r2SCAN with HSE06 band edges predicts that a Si-on-Sc antisite defect (Si_{Sc}) in pyrochlore scandium pyrosilicate (#227) (under the most favorable growth conditions for the defect) has a formation energy in the +1 charge state with the Fermi level at the valence band maximum of -1.52 eV, a formation energy in the 0 charge state with the Fermi level at the valence band maximum of 2.78 eV and a formation energy in the -1 charge state with the Fermi level at the valence band maximum of 8.18 eV.
r2SCAN with HSE06 band edges predicts that a N atom occupying an O lattice site (N_{O}) in ZrRhNaO4 (#74) (8h site at (0, 0.05, 0.25), under the most favorable growth conditions for the defect) has a formation energy in the +1 charge state with the Fermi level at the valence band maximum of 1.81 eV, a formation energy in the 0 charge state with the Fermi level at the valence band maximum of 2.65 eV and a formation energy in the -1 charge state with the Fermi level at the valence band maximum of 4.45 eV.
r2SCAN with HSE06 band edges predicts that a Cl atom occupying an O lattice site (Cl_{O}) in magnesium orthotellurate (#148) (Wyckoff site 18f, x = 0.03, y = 0.2, z = 0.4, optimal growth conditions for forming this defect) has a formation energy in the +1 charge state with the Fermi level at the valence band maximum of -0.46 eV, a formation energy in the 0 charge state with the Fermi level at the valence band maximum of 3.71 eV and a formation energy in the -1 charge state with the Fermi level at the valence band maximum of 8.01 eV.
r2SCAN+rVV10 with HSE06 band edges predicts that a Ga atom occupying a Ge lattice site (Ga_{Ge}) in RbCs2Ge2Br7 (#12) (chemical potential limit: equilibrium with host decomposition phases) has a formation energy in the +1 charge state with the Fermi level at the valence band maximum of 0.59 eV, a formation energy in the 0 charge state with the Fermi level at the valence band maximum of 0.80 eV and a formation energy in the -1 charge state with the Fermi level at the valence band maximum of 1.69 eV.